Within r²SCAN, SmCuIn [P6̄2m, No. 189] is found to have an unscreened intraband plasma energy of 3.43 eV, a lowest unscreened intraband plasma energy over electric-field directions of 2.51 eV, a lowest plasmon frequency of 12.91 eV, an opaque-surface solar absorptance α_sol of 44 %, a visible transmittance T_vis at a film thickness of 10 nm of 23 % and a width of the hyperbolic frequency range of 0.00 eV.
Within DD-RSH-CAM, a selenium vacancy in Ag₂SnSeS₂ [Cmc2₁, No. 36] (remark: further charges may be stable) is found to have a (0/-1) charge transition level above the VBM of 1.07 eV and a (0/-1) charge transition level below the CBM of 0.28 eV.
Within r²SCAN, Ti3AuH3 [Pm-3n] is found to have a Fermi-level DOS including spin-orbit effects of 0.34 per eV per atom.
Within r2SCAN+rVV10, Ba₂Ag₃AuSb₄ [P4̄m2, No. 115] is found to have an unscreened intraband plasma energy of 4.23 eV, a lowest unscreened intraband plasma energy over electric-field directions of 2.15 eV, a lowest plasmon frequency of 11.36 eV, an opaque-surface solar absorptance α_sol of 49 %, a visible transmittance T_vis at a film thickness of 10 nm of 30 % and a width of the hyperbolic frequency range of 0.26 eV.
Within r2SCAN+rVV10, Ba₃TaAs₃O [Pnma, No. 62] is found to have a mean atoms-in-molecules (AIM) basin volume for Ba of 29.4 Å³, a mean atoms-in-molecules (AIM) basin volume for Ta of 17.6 Å³, a mean atoms-in-molecules (AIM) basin volume for As of 43.5 Å³ and a mean atoms-in-molecules (AIM) basin volume for O of 16.7 Å³.
LaZr3N5 [Cmcm] was studied in r²SCAN, where its ρ equals 6.59 g/cm3, its energy above the convex hull of competing phases equals -22 meV atom⁻¹ and its cohesive energy (E_coh) equals 6.82 eV atom⁻¹.
Within r2SCAN with HSE06 band edges, a nitrogen-on-gallium antisite in InGa₂N₃ [Cmc2₁, No. 36] is found to have a zero-phonon energy for hole capture at a centre of charge +1 of 1.22 eV, a Franck–Condon shift for hole capture at charge +1 of 0.67 eV, a mean energy of the phonons coupled to hole capture by a centre of charge +1 of 47 meV, a lower-bound Huang-Rhys factor for capture of a hole by the defect with charge +1 of 14.2, a classical barrier for nonradiative hole capture in charge state +1 of 0.11 eV and a PL peak position for radiative hole capture by the +1 charge state of 0.55 eV.
C₉H₁₁Br₂NO₅ [P1̄, No. 2] was studied in r2SCAN+rVV10, where its electric field gradient Vzz at N equals -2.46 ×10²¹ V/m², its EFG asymmetry (N) equals 0.09, its absolute value of eQV_zz/h at the nitrogen nucleus equals 1.21 MHz and its maximum nitrogen nuclear quadrupole resonance (NQR) frequency equals 0.939 MHz.
Within r²SCAN, K2PbMgO4 [P2/m] is found to have a valence-band separation Ev1 − Ev2 of 0.09 eV.
CuFe(CO₃)₂ [C2, No. 5] was studied in r2SCAN+U+rVV10, where its ρ equals 3.90 g/cm3 and its energy above the convex hull of competing phases equals 79 meV atom⁻¹.
Within r2SCAN+U, epsilon-FeO(OH) [Pmn21] is found to have a Fe 3d PDOS per atom integrated over occupied states of 5.6, a barycentre of the filled part of the Fe 3d band referenced to the valence band edge Ev of -5.76 eV, an O 2p PDOS per atom integrated over occupied states of 5.1, a barycentre of the filled part of the O 2p band referenced to the valence band edge Ev of -3.37 eV, a H 1s PDOS per atom integrated over occupied states of 0.3 and a barycentre of the filled part of the H 1s band referenced to the valence band edge Ev of -6.41 eV.
Pd₃In₂P [Cmcm, No. 63] was studied in r²SCAN, where its formation energy from the elements equals -0.5 eV atom⁻¹.
AgZn₂Ga₃ [Fddd, No. 70] was studied in r²SCAN, where its electric field gradient Vzz at Ag equals -8.03 ×10²¹ V/m², its EFG asymmetry (Ag) equals 0.24, its electric field gradient Vzz at Zn equals -4.94 ×10²¹ V/m², its EFG asymmetry (Zn) equals 0.42, its absolute value of eQV_zz/h at the zinc nucleus equals 14.6 MHz and its maximum zinc nuclear quadrupole resonance (NQR) frequency equals 4.24 MHz.
Within r2SCAN+rVV10 shifted to the HSE06 gap, CsCuSe₄ [P2₁2₁2₁, No. 19] is found to have a calculated absorption onset relative to the band gap of 0.09 eV, an energy at which direct absorption first reaches 10 per micrometre of 2.04 eV and a photovoltaic efficiency limit of a 0.5 μm film from direct optical transitions of 21.5 %.
Within rigid-ion Morse (force field), ordered Ge₀.₅Si₀.₅O₂ [Fdd2, No. 43] (uniaxial [001] strain of +3%) is found to have a strain energy of 3.304 meV atom⁻¹ and a σ (uniaxial, tension positive) of 2.396 GPa.
SrO [P6₃/mmc, No. 194] (temp. 600 K) was studied in r²SCAN, where its frequency at 50% cumulative lattice thermal conductivity equals 85 cm-1 and its frequency at 90% cumulative lattice thermal conductivity equals 169 cm-1.
Within r²SCAN, Hf₄ZnC₂S [P6̄m2, No. 187] is found to have a reflectance (λ = 450 nm) of 39 %, a reflectance (λ = 550 nm) of 41 %, a reflectance (λ = 633 nm) of 50 % and a reflectance (λ = 650 nm) of 50 %.
rock-salt LaS [Fm3̄m, No. 225] was studied in revPBE+D3, where its formation energy from the elements equals -2.3 eV atom⁻¹. Experimentally, LaS (Fm-3m) has a formation enthalpy of -456 kJ/mol (298 K).
Within r2SCAN+U+rVV10, Tl₂VBr₂Cl₄ [Immm, No. 71] is found to have a net magnetic moment μ of 0.0 μB per atom.
BaCuAlSi₂S₇ [P3₁, No. 144] was studied in r²SCAN, where its ρ equals 3.20 g/cm3 and its cohesive energy (E_coh) equals 4.43 eV atom⁻¹.
Within r²SCAN, La₂AgZn₄Ge₃ [P4̄m2, No. 115] is found to have a stiffness coefficient c11 of 135 GPa, a stiffness coefficient c12 of 48.5 GPa, a stiffness coefficient c13 of 62.8 GPa, a stiffness coefficient c33 of 130 GPa, a stiffness coefficient c44 of 46.4 GPa and a stiffness coefficient c66 of 43.1 GPa.
a film of orthorhombic SrSn (111) on tetragonal Ga₂AsP (100) [zincblende (110)] was studied in r2SCAN+rVV10, where its shortest nearest-neighbor distance across the interface equals 2.67 Å and its interface dipole equals -1.77 eV.
Within r²SCAN, WMn₄Ru [F4̄3m, No. 216] is found to have a magnitude of ms(Mn) with SOC of 2.23 μB.
A bromine substitutional on oxygen in 2H-YCuO₂ (1 out of 16) was studied in DSH (remark: doubtful), where its calculated largest eigenvalue gap in the neighborhood of the Fermi level equals 2.148 eV. Experimentally, undoped YCuO2 (phase not stated) has an optical gap of 3.5 eV.